Simulation summary

LuNi4P2 (P42/mnm) by PBE => unit-cell volume 178.1 Å³, number of formula units Z 2, volume per atom 12.72 Å³
monoclinic Sc3Pd7 (C2/m) by r2SCAN => conventional cell volume (20 atoms) 321.2 Å³